trigonal MnCr₂O₈ [P3̄, #147], calculated at 300 K by r2SCAN+U+rVV10 -> median mean free path of heat-carrying phonons 29 nm, median group velocity vg of the heat carriers 2.9 km/s, τ_median of heat-conducting phonons 8.9 ps
orthorhombic La₃InO₆ [Cmc2₁, #36], calculated at 300 K by r²SCAN -> median mean free path of heat-carrying phonons 45 nm, median group velocity vg of the heat carriers 2.5 km/s, τ_median of heat-conducting phonons 14 ps
La3In2Ga3O12 [Ia-3d], at 600 K by r²SCAN -> median mean free path of heat-carrying phonons 54 nm, median group velocity vg of the heat carriers 3.0 km/s, τ_median of heat-conducting phonons 16 ps
trigonal Sr₅Bi₂Te₂S₆ [P3̄m1, #164], calculated at 600 K by r2SCAN+rVV10 -> median mean free path of heat-carrying phonons 9.3 nm, median group velocity vg of the heat carriers 1.7 km/s, τ_median of heat-conducting phonons 6.7 ps
tetragonal Li₂RuF₆ [P4₂/mnm, #136], calculated at 300 K by r²SCAN -> median mean free path of heat-carrying phonons 9.1 nm, median group velocity vg of the heat carriers 2.4 km/s, τ_median of heat-conducting phonons 3.5 ps
triclinic CuZn₂(PO₄)₂ [P1̄, #2], calculated at 300 K by r²SCAN -> median mean free path of heat-carrying phonons 48 nm, median group velocity vg of the heat carriers 3.0 km/s, τ_median of heat-conducting phonons 12 ps
monoclinic CdGeAsP [Cc, #9], calculated at 300 K by r²SCAN -> median mean free path of heat-carrying phonons 240 nm, median group velocity vg of the heat carriers 2.4 km/s, τ_median of heat-conducting phonons 88 ps
tetragonal YBiV₂O₈ [I4̄m2, #119], calculated at 300 K by r²SCAN -> median mean free path of heat-carrying phonons 19 nm, median group velocity vg of the heat carriers 2.5 km/s, τ_median of heat-conducting phonons 6.0 ps